formula & space group & case & theory & result \\
\hline
gallium aluminum arsenide (Ga4AlAs5) & I-4 & (100) slab, film 13.5 angstroms in thickness & GGA-PBEsol & mean nearest-neighbour distance 2.482 angstrom; z_max − z_min of the slab's atomic positions 13.13 angstrom; min. internuclear distance 2.429 angstrom \\
Nb3Mo5 & Im-3m & - & r²SCAN & relative increase in electrical resistivity with temperature at room temperature 0.38 % per K; resistivity ρ at T = 77 K 0.50 micro-ohm cm; electrical resistivity ρ at room temperature of a 8 nm wire oriented along the most favourable of the three axes 15 micro-ohm cm; current-weighted average electron MFP ⟨ℓ⟩ at room temperature 18 nm; Drude relaxation time at room temperature 18 fs; electron thermal conductivity ke at room temperature (WF law) 160 W m⁻¹ K⁻¹ \\